Simulation summary

Compound; Space group; Method; Remark; Net moment [μB/formula unit]
Mn2CuGa; Fm-3m; r²SCAN; -; 0.00
FeIrMnGa; F-43m; GGA-PBEsol; other calculations of this phase find no net moment; 5.90
Pd2HfO6; Pnnm; r²SCAN; -; 0.00
EuNH; Pnma; r²SCAN; -; 7.0
Fe3Pt2Ni2; P-1; GGA-PBEsol; another spin order may be lower; 10.18
RbPt2Cd3; Cmcm; r²SCAN; -; 0.00
Ba2AuTaO6; P21/m; r²SCAN; -; 0.00
Sr7LaPt2; R-3m; r²SCAN; -; 0.62
CoNiAl; I4mm; DFT-LDA; another spin order may be lower; 0.62
Sr2FeO3F; P4/mmm; r2SCAN+U; -; 0.00
Sr2ThO4; Pbam; r²SCAN; -; 0.00
Ra2BaTeO6; R-3; r²SCAN; -; 0.00
KMnSe2; I-4m2; r²SCAN; -; 4.0
Na2CeMnS4; Imma; r²SCAN; -; 0.00
Hf2N3H2; C2/m; r2SCAN+D4; -; 0.00
Hf6CoGa2; P-62m; r²SCAN; the magnetic order is undecided; 0.4
Y2Co3Ge5; Ibam; r²SCAN; -; 0.89
UPtAs; P63/mmc; r²SCAN; -; 2.99
Cu3SiO3; P1; r²SCAN; -; 0.00
ZrTaCr2C4; R-3m; GGA-PBEsol; another spin order may be lower; 2.89
CuHfO3; P63/mmc; r²SCAN; the magnetic order is undecided; 0.13
PbTaSe2; P-6m2; r2SCAN+D4; -; 0.00
GaSiO2(BO3); P-1; r²SCAN; -; 0.00
MnFePtCo5; Pmmm; GGA-PBE; another spin order may be lower; 14.42